IrSbSe [P21/c], 193Ir Mössbauer spectrum by DFT-r2SCAN -> Ir IS vs. Ir metal -0.55 mm/s
Ba₃Ir₄Zn₄ [I4̄3m], Ir-193 Moessbauer spectrometry by DFT-r2SCAN -> Ir IS vs. Ir metal 0.41 mm/s
Mg4IrIn3 [P4/mmm], 193Ir Mössbauer spectrum by DFT-r2SCAN -> Ir IS vs. Ir metal -0.10 mm/s
IrO₄Rh [Cmmm], Ir-193 Moessbauer spectrometry by DFT-r2SCAN -> Ir IS vs. Ir metal -0.42 mm/s
AuIrS₂ [R3̄m], Ir-193 Moessbauer spectrometry by DFT-r2SCAN -> Ir IS vs. Ir metal -0.42 mm/s
Ca2IrSi3 [Fmmm], 193Ir Mössbauer spectrum by DFT-r2SCAN -> Ir IS vs. Ir metal 0.86 mm/s
Ir₂Sr₄Zn₃ [C2/m], Ir-193 Moessbauer spectrometry by DFT-r2SCAN -> Ir IS vs. Ir metal 0.90 mm/s
IrSn₄Zn [C2/m], Ir-193 Moessbauer spectrometry by DFT-r2SCAN -> Ir IS vs. Ir metal -0.95 mm/s
Y8Ir [P-62m], 193Ir Mössbauer spectrum by DFT-r2SCAN -> Ir IS vs. Ir metal 2.43 mm/s
IrRhV [Cmcm], Ir-193 Moessbauer spectrometry by DFT-r2SCAN -> Ir IS vs. Ir metal 1.17 mm/s
Ir₄Si₁₀Tm₅ [P4/mbm], Ir-193 Moessbauer spectrometry by DFT-r2SCAN -> Ir IS vs. Ir metal 0.58 mm/s
Ca₈Ir₂Pt [Cm], Ir-193 Moessbauer spectrometry by DFT-r2SCAN -> Ir IS vs. Ir metal 2.20 mm/s